Computed values

Calculations on orthorhombic Na3AsS4 (Pmn2_1, no. 31) with r2SCAN meta-GGA yield a maximum electromechanical coupling coefficient k_t² of 10.5 %, a maximum longitudinal piezoelectric strain coefficient of 44.2 pC/N, a piezoelectric coefficient e_33 along the direction of its maximum of 0.41 C/m², a highest e31,f of a substrate-clamped film of 0.52 C/m², a maximum longitudinal piezoelectric voltage coefficient of 572.8 mV m/N and a max. harvester FoM e31,f²/ε of 4.9 GPa.
Calculations on rhombohedral PbZrO3 (R3m) with r2SCAN meta-GGA yield a maximum electromechanical coupling coefficient k_t² of 16.8 %, a maximum longitudinal piezoelectric strain coefficient of 33.5 pC/N, a piezoelectric coefficient e_33 along the direction of its maximum of 3.68 C/m², a maximum longitudinal piezoelectric voltage coefficient of 68.0 mV m/N, a d_h of 10.4 pC/N and a maximum shear piezoelectric coefficient of 73.0 pC/N.
Calculations on tetragonal SrAcAlO4 (I4mm, no. 107) with r2SCAN meta-GGA yield a maximum electromechanical coupling coefficient k_t² of 16.9 %, a maximum longitudinal piezoelectric strain coefficient of 24.7 pC/N, a piezoelectric coefficient e_33 along the direction of its maximum of 2.39 C/m², a highest e31,f of a substrate-clamped film of 1.89 C/m², a maximum longitudinal piezoelectric voltage coefficient of 114.7 mV m/N and a max. harvester FoM e31,f²/ε of 19.1 GPa.
Calculations on orthorhombic Li2HPO4 (Pmn2_1, no. 31) with r2SCAN meta-GGA yield a maximum electromechanical coupling coefficient k_t² of 37.9 %, a maximum longitudinal piezoelectric strain coefficient of 23.6 pC/N, a piezoelectric coefficient e_33 along the direction of its maximum of 1.36 C/m², a highest e31,f of a substrate-clamped film of 0.64 C/m², a maximum longitudinal piezoelectric voltage coefficient of 313.0 mV m/N and a max. harvester FoM e31,f²/ε of 5.9 GPa.
With r2SCAN meta-GGA, we obtain for orthorhombic In(SH)S (Pmn2_1, no. 31) a maximum electromechanical coupling coefficient k_t² of 8.2 %, a maximum longitudinal piezoelectric strain coefficient of 16.8 pC/N, a piezoelectric coefficient e_33 along the direction of its maximum of 1.05 C/m², a highest e31,f of a substrate-clamped film of 0.67 C/m², a maximum longitudinal piezoelectric voltage coefficient of 94.3 mV m/N and a max. harvester FoM e31,f²/ε of 3.6 GPa.